DFT-r2SCAN gives LaPd12 (I4/mmm) a mean Bader charge (La) of 1.74 e and a mean Bader charge (Pd) of -0.14 e.
DFT-r2SCAN predicts that monoclinic RbAcW2O8 (#12) has a mean Bader charge (Rb) of 0.89 e, a mean Bader charge (Ac) of 2.43 e, a mean Bader charge (W) of 3.07 e and a mean Bader charge (O) of -1.18 e.
DFT-r2SCAN gives tetragonal CePaAsN2 (#107) a mean Bader charge (Ce) of 1.93 e, a mean Bader charge (Pa) of 2.39 e, a mean Bader charge (As) of -1.36 e and a mean Bader charge (N) of -1.48 e.
DFT-r2SCAN gives tetragonal Cs2CaF4 (#139) a mean Bader charge (Cs) of 0.90 e, a mean Bader charge (Ca) of 1.66 e and a mean Bader charge (F) of -0.87 e.